Computed values

Q: What does MS1 give for substitutional lead on the barium site (site 2 of 2) in Ba2BiNbO6 in C2/c, monoclinic (1 in every 8 substituted) (remark: doubtful: it includes the strain energy of another functional's geometry)?
A: The substitution energy is 4.17 eV.

Q: What does PBEsol give for In substituting for Sn in Zr5Sn3C in P63/mcm (1 in 12)?
A: The substitution energy is 0.78 eV.

Q: What does r2SCAN give for Pd4Sb in I4/m, tetragonal?
A: The Fermi-level density of states g(EF) in the presence of SOC is 0.47 per eV per atom.

Task: estimate the PBEsol result for Ba2MgCdZn2Se6 in C2/m.
Answer: min. optical phonon freq. at Γ (imag. as negative) 37.60 cm^-1, ⟨ε∞⟩ 7.098 and direction-averaged n(0) 2.664

Q: What does r2SCAN give for CdScO(AsO4) in C2/c?
A: The electron effective mass is 0.43 mₑ.

Q: What does r2SCAN give for BaSn2BrF5 in P4/nmm, tetragonal?
A: The 4p orbital population per Br atom (occupied states) is 5.5, the band center ε_4p − E_VBM of occupied Br states is -1.51 eV, the 2p orbital population per F atom (occupied states) is 5.7 and the band center ε_2p − E_VBM of occupied F states is -4.67 eV.

Task: estimate the r2SCAN result for ZrCuSi in P4/nmm.
Answer: Zr 4d partial density of states at the Fermi level per eV per Zr atom 0.70, Cu 3d partial density of states at the Fermi level per eV per Cu atom 0.092 and Si 3p partial density of states at the Fermi level per eV per Si atom 0.13

Q: What does r2SCAN give for Ca2Pd3Ga in R-3m, rhombohedral?
A: The V/N is 18.7 Å³ per atom.